Simulation summary

1. Rh<sub>8</sub>CoNi [P2/m]: PET-OMat-S (machine-learned potential) unit-cell volume (10 atoms) 135.2 Å³
2. Th<sub>2</sub>CoAu<sub>3</sub> [P-6m2]: DFT-PBEsol unit-cell volume 127.3 Å³, number of atoms in the cell 6
3. Y2Fe17N3 [P63/mmc]: DFT (r2SCAN) unit-cell volume (44 atoms) 547.4 Å³
4. Sr<sub>2</sub>HfTiO<sub>6</sub> [P4/mmm]: DFT-PBEsol unit-cell volume 128.6 Å³, number of atoms in the cell 10
5. BaGaGe [P6<sub>3</sub>/mmc]: r²SCAN+rVV10 unit-cell volume 163.6 Å³, number of formula units Z 2, volume per atom 27.27 Å³
6. W<sub>2</sub>MoReS<sub>8</sub> [P3m1]: GFN1-xTB (tight binding) (remark: doubtful: it relaxed to a cell whose proportions differ from the given one's by over 8%) unit-cell volume 207.3 Å³, number of atoms in the cell 12
7. MnGa<sub>2</sub>Al<sub>6</sub> [P-62m]: DFT (r2SCAN) unit-cell volume 140.6 Å³, number of atoms in the cell 9, volume per atom 15.62 Å³
8. SrReF<sub>6</sub> [R-3]: SevenNet-l3i5 (machine-learned potential) unit-cell volume (hexagonal axes) 490.1 Å³, number of formula units Z 3